r2SCAN+U gives triclinic CoO24P6Ti3V2 [No. 1] a log moment slope with log volume of 0.00 and a hydrostatic bulk modulus of 134 GPa.